DFT results

Compound & Symmetry & Case & Theory & Remark & Result \\
\hline
CrNbN & P4/nmm, tetragonal & neutral N vacancy, calculated in a cell of 24 atoms & HSE06 hybrid DFT & - & DOS within ~0.4 eV of E$_{F}$ 0.317 states/eV per atom \\
InSnVCl6 & P312 & - & r²SCAN+U+rVV10 & - & electron density-of-states effective mass 3.6 m_e; electron effective density of states (Nc) at room temperature 1.7e+20 per cm³; separation between the lowest conduction band and the next one of the same spin 1.41 eV; spin splitting between the conduction band edges 1.54 eV; effective mass of a hole (m*$_{h}$) 2.3 m_e; m$_{h}$* (DOS) 3.3 m_e \\
MnYGe & P4/nmm, tetragonal & - & r²SCAN with spin–orbit coupling & - & magnetocrystalline anisotropy constant 0.54 MJ/m³; magnetic anisotropy ΔE 0.20 meV per magnetic atom \\
GdRbP$_{2}$S$_{6}$ & P$\bar{1}$, triclinic & - & r²SCAN+rVV10 & - & average Bader volume per Rb atom 26.0 Å3; average Bader volume per Gd atom 17.2 Å3; average Bader volume per P atom 10.8 Å3; average Bader volume per S atom 29.5 Å3 \\
In$_{3}$CuK$_{2}$Se$_{6}$ & C2/c, monoclinic & - & r²SCAN+rVV10 & - & E$_{coh}$ 3.42 eV per atom \\
TiSr$_{6}$O$_{8}$ & Fm$\bar{3}$m, cubic & Ho-on-Sr substitution & r²SCAN with HSE06 band edges & further charges may be stable & PL band width W(300 K) for hole capture by the 0 state 0.67 eV \\
BaCr2S4 & Pmmn & - & r2SCAN meta-GGA & - & E(VB) − E(VB−1) in the spin channel of the valence-band maximum 0.00 eV \\
non-crystalline Al$_{0.75}$Zr$_{0.2}$Ti$_{0.05}$O$_{1.625}$ & - & - & r²SCAN+rVV10 & a learned potential made the glass & high-frequency relative permittivity (ε$_{∞}$) 3.35; static dielectric constant 11.3 \\